Simulation summary

Cs2RbCu2Br6 (cesium rubidium copper bromide) in P-1
functional: r2SCAN+U+rVV10
average volume per atom: 36.0 Å3/atom

YGa2 on InGaP2(001)
functional: r²SCAN
interfacial energy γ: -0.24 J m⁻²

CaMnFeF6 in P42nm
functional: r2SCAN+U
avg. Bader charge (Ca): 1.69 e
avg. Bader charge (Mn): 1.66 e
avg. Bader charge (Fe): 1.61 e
avg. Bader charge (F): -0.83 e

Mg3La2Zn3 in R3m
functional: r2SCAN+SOC
remark: doubtful: it includes the strain energy of another functional's geometry
formation energy: -0.28 eV/atom

HfRuIn5 intermetallic in P4/mmm
functional: r²SCAN
real permittivity ε′ at 633 nm: 2.8
ε2 at 633 nm: 16

Mn5Si3 (manganese silicide) in I4/mcm
functional: r²SCAN
worst-axis resistivity scaling figure of merit ρ0 × λ: 25.5 ×10⁻¹⁶ Ω m²

InTa7O19 (indium tantalum oxide) in P-6c2, 300 K
functional: r²SCAN
heat-carrier mean free path (median): 1.9 nm
median group velocity of heat-carrying phonons: 2.2 km s⁻¹
thermal-conductivity-weighted median phonon lifetime: 1.1 ps

CaCu5-type LaNi5 in P6/mmm
functional: r²SCAN
magnetic moment per atom: 0.30 μB per atom

Pd9Ni2Au intermetallic in P4/mmm, at 9 GPa
functional: PBEsol+DMFT
maximum long-time d-shell magnetic moment in the paramagnetic phase: 0.799 Bohr magnetons
largest instantaneous d-electron local moment: 1.052 Bohr magnetons

Ba5Co5O13Cl in C2/m
functional: r2SCAN+U
width of the fully spin-polarized energy window below the VBM: 0.18 eV
opposite-spin conduction band edge above the CBM: 0.29 eV

In2AlAsSe3 in Cm
functional: r2SCAN and r2SCAN+rVV10
remark: signs depend on the cell's orientation
linear EO (Pockels) coefficient r42: -5.50 pm/V
linear EO (Pockels) coefficient r23: -4.22 pm/V
linear EO (Pockels) coefficient r11: 3.77 pm/V
linear EO (Pockels) coefficient r31: -1.97 pm/V
linear EO (Pockels) coefficient r51: 1.89 pm/V
linear EO (Pockels) coefficient r53: -1.69 pm/V

YPd2Sn2 intermetallic in I4/mmm
functional: HSE06
remark: doubtful: it includes the strain energy of another functional's geometry
formation energy: -0.82 eV/atom

ordered Au2Si0.5Ge0.5O3 in P1
functional: PBEsol+D3(BJ)
remark: doubtful: it includes the strain energy of another functional's geometry
formation energy: -0.82 eV/atom

BaRh6Bi4 in P-6m2
functional: r²SCAN
worst-axis resistivity scaling figure of merit ρ0 × λ: 25.3 ×10⁻¹⁶ Ω m²

Ca3CoScO6 in R-3c, at 600 K
functional: r2SCAN+U
lattice component of thermal conductivity (κl): 4.6 W m-1 K-1
lattice thermal conductivity κl in the absence of isotopic disorder: 4.6 W m-1 K-1
κph with boundary scattering for 100 nm grains: 4.1 W m-1 K-1
lattice thermal diffusivity: 1.4 mm²/s
volumetric heat capacity at constant volume: 3.35 MJ/(m³ K)
heat-capacity-weighted mean anharmonic linewidth relative to frequency (%): 3.4

FePdPt2 in R3m
functional: r²SCAN
density of states at the Fermi level: 0.78 per eV per atom

HgMn3STe3 in Amm2
functional: GGA-PBEsol
remark: not the ground state
lowest optical phonon frequency at Γ (imaginary shown as negative): 22.86 cm^-1

ordered CuIn0.5Al0.5S2 in I-42m, hole transport
functional: HSE06+SOC
thermoelectric power (TEP) at 600 K with doping of 1e+18 per cubic centimetre: 694 μV/K
thermoelectric power (TEP) at 600 K with doping of 1e+19 per cubic centimetre: 497 μV/K
thermoelectric power (TEP) at 600 K with doping of 1e+20 per cubic centimetre: 305 μV/K
thermoelectric power (TEP) at 600 K with doping of 1e+21 per cubic centimetre: 144 μV/K

B4P3Sb in P3m1
functional: GGA-PBEsol
lowest optical phonon frequency at Γ (imaginary shown as negative): 104.0 cm^-1

Mg13In3 intermetallic in Amm2
functional: r²SCAN
plasma frequency ωp: 5.43 eV
rms band velocity at the Fermi level: 8.45 ×10⁵ m/s
ρ0 × λ: 15.1 ×10⁻¹⁶ Ω m²
minimum plasma frequency: 5.13 eV
ωp,max: 5.67 eV
resistivity–mean free path product along the best axis: 14.3 ×10⁻¹⁶ Ω m²

MgMn2GaO6 (magnesium manganese gallium oxide) in P1
functional: HSE06
highest Mn on-site moment magnitude within atom-centered spheres: 3.33 Bohr magnetons

ordered Hg0.5Cd0.5Se in P3m1
functional: r2SCAN+SOC
remark: The undoped crystal's own electrons and holes change the coefficient by 10 μV/K or more up to 10¹⁹ per cm³ at 300 K, up to 10¹⁹ at 600 K and up to 10²⁰ at 900 K, and the second set's often at heavier doping and lower temperature too. Those values, of which some even have their sign reversed, hang on the gap, and on giving electrons and holes the same relaxation time. r2SCAN usually makes a gap too narrow. HSE06 gives these bands a gap of 0.47 eV
conductivity-to-relaxation-time ratio (undoped, a direction, 300 K): 0.26 ×10¹⁸ per Ω m s
conductivity-to-relaxation-time ratio (undoped, a direction, 600 K): 0.98 ×10¹⁸ per Ω m s
conductivity-to-relaxation-time ratio (undoped, a direction, 900 K): 2.0 ×10¹⁸ per Ω m s
σc/τ (undoped, 300 K): 0.19 ×10¹⁸ per Ω m s
σc/τ (undoped, 600 K): 0.79 ×10¹⁸ per Ω m s
σc/τ (undoped, 900 K): 1.7 ×10¹⁸ per Ω m s

ordered Cs0.5K0.5CdP in P-3m1
functional: r2SCAN+rVV10
electron band mass: 0.10 m₀

Cu3Ir4O12 (copper iridium oxide) in Im-3
functional: r2SCAN+U
first-neighbor distance r(Cu–O): 1.93 Å
first-neighbor distance r(Ir–O): 1.98 Å

AuAlTe2 (gold aluminum telluride) in Ibam
functional: HSE06+SOC
intrinsic S at T = 900 K (DOS scattering model): -501 μV/K

PbHgS2 (lead mercury sulfide) in P3m1, same cell size and shape as CdHgS2
functional: GGA-PBEsol
lowest optical phonon frequency at Γ (imaginary shown as negative): -44.41 cm^-1

Sr2Pt4Al3 intermetallic in Cmce
functional: r²SCAN
density of states at the Fermi level: 0.37 per eV per atom

BaGdTe2 in P63/mmc
functional: r²SCAN
ρ_calc: 6.32 g/cm³
ΔE vs. competing phases: 107 meV per atom
energy of cohesion: 4.40 eV/atom
total density of states (TDOS) at EF: 0.26 per eV per atom

Rh2Ge on CdTe(110)
functional: r2SCAN with HSE06 band edges
remark: this method failed a lab check: a barrier's change between two contacts on one III–V crystal; this method failed a lab check: a barrier's change between two nitrides or other such compounds on Si or Ge
n-type SBH: 0.27 eV
p-type SBH: 0.97 eV

Zr5O2N5 in C2/m
functional: r²SCAN
C46: 1.8 GPa

SrLaFeRuO6 in Pc
functional: HSE06
high-frequency dielectric constant: 6.19
real part of the refractive index: 2.49
linear birefringence: 0.055
sub-bandgap reflectance: 0.182
optical polarizability: 18.5 Å³ per formula unit

CaSn2S3 (calcium tin sulfide) in P-3m1
functional: r²SCAN
remark: has imaginary modes
lowest phonon frequency ω_min (imaginary shown as negative): -51 cm^-1
frequency of the highest phonon mode: 302 cm^-1
highest LO phonon frequency at Γ: 301 cm^-1